{"formula": "Co2FeGe", "sg": "#123", "case": "(1 1 1)-oriented surface, slab: large", "xc": "RPBE", "E_ads(H) from RPBE [eV]": -0.474}
{"formula": "CaPdAs", "sg": "#62", "case": "(1 0 1)-oriented surface", "xc": "RPBE", "E_ads(H) from RPBE [eV]": -0.06}
{"formula": "Ti2ZnN", "sg": "#63", "xc": "RPBE", "E_ads(H) from RPBE [eV]": -0.47}
{"formula": "La5Au2Bi3Sb2", "sg": "R3m", "case": "(01-111) surface", "xc": "RPBE", "E_ads(H) from RPBE [eV]": -0.14}
{"formula": "MnPd4", "sg": "#87", "case": "(1 2 1)-oriented surface", "xc": "RPBE", "E_ads(H) from RPBE [eV]": -0.38}
{"formula": "Zr2MoBN2", "sg": "#63", "case": "(0 1 0)-oriented surface, slab: large", "xc": "RPBE", "E_ads(H) from RPBE [eV]": -0.41}
{"formula": "C11b tungsten silicide", "case": "(1 1 0)-oriented surface", "xc": "RPBE", "E_ads(H) from RPBE [eV]": -0.28}
{"formula": "Cr3Si-type Mo3Sn", "case": "(1 0 0)-oriented surface", "xc": "RPBE", "E_ads(H) from RPBE [eV]": -0.73, "DFT-RPBE OH adsorption energy [eV]": -0.987, "RPBE adsorption energy of H relative to that of OH [eV]": 0.26}